{"compound": "SnGeO4", "space_group": "I41md", "system": "Al on Sn's site", "method": "r2SCAN with HSE06 band edges", "remark": "further charges may be stable", "emission width at 300 K (electron capture at charge 0) [eV]": 0.66}
{"compound": "Mg2CdSeS2", "space_group": "Cmc21", "system": "Se vacancy", "method": "r2SCAN+rVV10 with HSE06 band edges", "emission width at 300 K (hole capture at charge +1) [eV]": 0.62}
{"compound": "MgNb2O6 (magnesium niobate)", "space_group": "Pbcn", "system": "O monovacancy, 8d: 0.08, 0.12, 0.59", "method": "r2SCAN with HSE06 band edges", "remark": "further charges may be stable", "emission width at 300 K (hole capture at charge +1) [eV]": 0.68}
{"compound": "ordered Ga0.25Al0.75N", "space_group": "P-43m", "system": "Mg-for-Al substitution", "method": "r2SCAN with HSE06 band edges", "remark": "further charges may be stable", "emission width at 300 K (electron capture at charge 0) [eV]": 0.51}
{"compound": "Hf3N4 (hafnium(IV) nitride)", "space_group": "C2/m", "system": "Co-for-Hf substitution, atomic position 4i: 0.23, 0, 0.73", "method": "r2SCAN with HSE06 band edges", "remark": "further charges may be stable", "emission width at 300 K (electron capture at charge 0) [eV]": 0.41}
{"compound": "Bi2TeS2", "space_group": "R3m", "system": "Fe on Bi's site, site 3a at 0 0 0", "method": "r2SCAN+rVV10 with HSE06 band edges", "emission width at 300 K (hole capture at charge -1) [eV]": 0.23}
{"compound": "Mg2Ge3O8", "space_group": "C2/m", "system": "Mg antisite on the Ge site, 2a position with (x, y, z) = (0, 0, 0)", "method": "r2SCAN with HSE06 band edges", "remark": "further charges may be stable", "emission width at 300 K (electron capture at charge -1) [eV]": 0.74}
{"compound": "ZnLa2BaS5", "space_group": "I4/mcm", "system": "S monovacancy, Wyck. 4c, x/a = 0, y/b = 0, z/c = 0", "method": "r2SCAN with HSE06 band edges", "remark": "further charges may be stable", "emission width at 300 K (hole capture at charge +1) [eV]": 0.27}
{"compound": "Si2CN4", "space_group": "Aea2", "system": "Mo interstitial defect", "method": "HSE06", "emission width at 300 K (electron capture at charge +1) [eV]": 0.70}
{"compound": "InCuSiS4", "space_group": "I-4", "system": "N-for-S substitution", "method": "r2SCAN with HSE06 band edges", "emission width at 300 K (electron capture at charge 0) [eV]": 0.32}
{"compound": "fergusonite lanthanum niobate", "space_group": "C2/c", "system": "O monovacancy, site (0.15, 0.29, 0.66), multiplicity 8, Wyckoff letter f", "method": "r2SCAN with HSE06 band edges", "remark": "further charges may be stable", "emission width at 300 K (hole capture at charge +1) [eV]": 0.69}
{"compound": "α-silicon nitride", "space_group": "P31c", "system": "N monovacancy, 2a position with (x, y, z) = (0, 0, 0.29)", "method": "DD-RSH-CAM", "emission width at 300 K (hole capture at charge -1) [eV]": 0.72}